[PBEsol+DMFT] rhombohedral Fe2LaSi [R-3m]: electronic heat capacity coefficient γ = 75.56 mJ/(mol K²)
[r2SCAN meta-GGA] hexagonal Ni3RuSc2 [P6_3/mmc]: energy above hull = 5 meV/atom, cohesive energy = 5.18 eV/atom, states at Fermi level = 1.08 per eV per atom, unenhanced Sommerfeld coefficient = 15.24 mJ/(mol K²), density = 7.21 g/cm³
[r2SCAN meta-GGA] tetragonal CoCuRhS4 [P4_122]: energy above hull = 4 meV/atom, cohesive energy = 4.24 eV/atom, states at Fermi level = 0.61 per eV per atom, unenhanced Sommerfeld coefficient = 10.08 mJ/(mol K²), density = 5.27 g/cm³
[PBEsol+DMFT] tetragonal MoRh4Ti5 [P4/mmm]: electronic heat capacity coefficient γ = 24.65 mJ/(mol K²)
[r2SCAN meta-GGA] La3CoIn3Sn2 [P-62m]: energy above hull = 51 meV/atom, cohesive energy = 4.01 eV/atom, states at Fermi level = 0.33 per eV per atom, unenhanced Sommerfeld coefficient = 6.93 mJ/(mol K²), density = 7.30 g/cm³, formation energy with spin-orbit coupling = -0.653 eV/atom
[r2SCAN meta-GGA] Rb2Ni2PuS4 [C2/m]: energy above hull = 36 meV/atom, cohesive energy = 4.15 eV/atom, states at Fermi level = 0.39 per eV per atom, unenhanced Sommerfeld coefficient = 8.19 mJ/(mol K²), density = 5.21 g/cm³, formation energy with spin-orbit coupling = -1.276 eV/atom
[r2SCAN meta-GGA] hexagonal Fe2Ge3Mn3 [P6_3/mcm]: isochoric heat capacity (50 K) = 44.8 J/(mol K), isochoric heat capacity (100 K) = 116.8 J/(mol K), isochoric heat capacity (200 K) = 171.2 J/(mol K), isochoric heat capacity (298 K) = 185.6 J/(mol K), isochoric heat capacity (600 K) = 196.0 J/(mol K), isochoric heat capacity (1000 K) = 198.4 J/(mol K)
[r2SCAN meta-GGA] monoclinic Co4IrS8 [C2/m]: energy above hull = 81 meV/atom, cohesive energy = 4.26 eV/atom, states at Fermi level = 0.11 per eV per atom, unenhanced Sommerfeld coefficient = 3.4 mJ/(mol K²), density = 5.66 g/cm³, formation energy with spin-orbit coupling = -0.437 eV/atom
[r2SCAN meta-GGA] La3Co2Ge3 [Cmcm]: energy above hull = 98 meV/atom, cohesive energy = 4.72 eV/atom, states at Fermi level = 0.42 per eV per atom, unenhanced Sommerfeld coefficient = 7.84 mJ/(mol K²), density = 6.90 g/cm³
[r2SCAN+rVV10] monoclinic Bi5Sr5Zn2 [C2/m]: energy above hull = 90 meV/atom, cohesive energy = 2.95 eV/atom, states at Fermi level = 0.28 per eV per atom, unenhanced Sommerfeld coefficient = 7.8 mJ/(mol K²), density = 6.81 g/cm³, formation energy with spin-orbit coupling = -0.780 eV/atom
[r2SCAN meta-GGA] rhombohedral Cu2MgPtSc4 [R-3m]: energy above hull = 54 meV/atom, cohesive energy = 4.39 eV/atom, states at Fermi level = 0.67 per eV per atom, unenhanced Sommerfeld coefficient = 12.56 mJ/(mol K²), density = 5.90 g/cm³, formation energy with spin-orbit coupling = -0.476 eV/atom
[PBEsol+DMFT] Y5Nb2O12 [C2/m]: electronic heat capacity coefficient γ = 4.22 mJ/(mol K²)
[r2SCAN meta-GGA] CaGd2O4 [Pnma]: isochoric heat capacity (50 K) = 29.4 J/(mol K), isochoric heat capacity (100 K) = 72.8 J/(mol K), isochoric heat capacity (200 K) = 125.3 J/(mol K), isochoric heat capacity (298 K) = 147.7 J/(mol K), isochoric heat capacity (600 K) = 167.3 J/(mol K), isochoric heat capacity (1000 K) = 171.5 J/(mol K)
[r2SCAN meta-GGA] orthorhombic MnS3TlU [Cmcm]: energy above hull = 47 meV/atom, cohesive energy = 4.54 eV/atom, states at Fermi level = 0.22 per eV per atom, unenhanced Sommerfeld coefficient = 3.06 mJ/(mol K²), density = 6.43 g/cm³, formation energy with spin-orbit coupling = -1.232 eV/atom
[DFT (PBEsol)] NiAs-type BaO [P6_3/mmc]: lowest optical phonon at the zone centre (negative if imaginary) = 81.80 cm⁻¹, thermal expansion coefficient across the c axis at 300 K = 16.18 10⁻⁶/K, thermal expansion coefficient along the c axis at 300 K = 14.60 10⁻⁶/K, mean Grüneisen parameter at 300 K = 1.843, heat capacity at constant pressure at 300 K = 47.64 J/(mol K), entropy at 298.15 K = 67.88 J/(mol K); vs experiment: BaO (B1, Fm-3m): linear thermal expansion coefficient 17.8 10⁻⁶/K (293 to 1148 K); BaO (Fm-3m): heat capacity 47.78 J/(mol K), standard entropy 72 J/(mol K) (298.15 K); BaO (cubic, Fm-3m): linear thermal expansion coefficient 17.8 10⁻⁶/K; BaO (rock salt, Fm-3m): Grüneisen parameter 1.598 (296 K)
[PBEsol+DMFT] orthorhombic O2TiV3Zr2 [Imm2]: electronic heat capacity coefficient γ = 24.064 mJ/(mol K²)
[r2SCAN meta-GGA] orthorhombic B4TiW3 [Pmm2]: energy above hull = 10 meV/atom, cohesive energy = 7.27 eV/atom, states at Fermi level = 0.34 per eV per atom, unenhanced Sommerfeld coefficient = 6.48 mJ/(mol K²), density = 12.97 g/cm³, formation energy with spin-orbit coupling = -0.585 eV/atom
[r2SCAN meta-GGA] CaMgPt2 [Pmmm]: energy above hull = 93 meV/atom, cohesive energy = 4.65 eV/atom, states at Fermi level = 0.24 per eV per atom, unenhanced Sommerfeld coefficient = 2.28 mJ/(mol K²), density = 10.47 g/cm³, formation energy with spin-orbit coupling = -0.812 eV/atom
[r2SCAN meta-GGA] tetragonal HfRh2Sc [P4/mmm]: energy above hull = 20 meV/atom, cohesive energy = 6.31 eV/atom, states at Fermi level = 0.75 per eV per atom, unenhanced Sommerfeld coefficient = 7.08 mJ/(mol K²), density = 10.49 g/cm³, formation energy with spin-orbit coupling = -0.993 eV/atom
[a learned potential, harmonic, at constant volume, without any electrons' part, on a structure that the potential relaxed and DFT didn't] monoclinic GaInSb4 [Cm]: harmonic heat capacity at 298 K by a learned potential = 144.6 J/(mol K)
[r2SCAN, harmonic] hexagonal Al6CoGa2 [P-62m]: vibrational entropy at 298 K by r2SCAN = 260.1 J/(mol K), highest phonon at Γ without the LO shift by r2SCAN = 334 cm⁻¹, most imaginary phonon (negative, or 0 if there is none) by r2SCAN = 0 cm⁻¹, lowest optical phonon at Γ (negative if imaginary) by r2SCAN = 93 cm⁻¹, mean phonon frequency by r2SCAN = 209 cm⁻¹, zero-point energy by r2SCAN = 38.8 meV per atom
[r2SCAN meta-GGA] HfRuIrZn [F-43m]: energy above hull = 32 meV/atom, cohesive energy = 5.93 eV/atom, states at Fermi level = 0.67 per eV per atom, unenhanced Sommerfeld coefficient = 6.36 mJ/(mol K²), density = 14.6 g/cm³, formation energy with spin-orbit coupling = -0.612 eV/atom
[r2SCAN+rVV10] La6PtAs2S3 [C2/m]: energy above hull = 50 meV/atom, cohesive energy = 5.92 eV/atom, states at Fermi level = 0.58 per eV per atom, unenhanced Sommerfeld coefficient = 16.4 mJ/(mol K²), density = 6.50 g/cm³, formation energy with spin-orbit coupling = -2.014 eV/atom
[r2SCAN+rVV10] rhombohedral BaS2Y [R3m]: energy above hull = 86 meV/atom, cohesive energy = 5.47 eV/atom, states at Fermi level = 0.54 per eV per atom, unenhanced Sommerfeld coefficient = 5.12 mJ/(mol K²), density = 4.68 g/cm³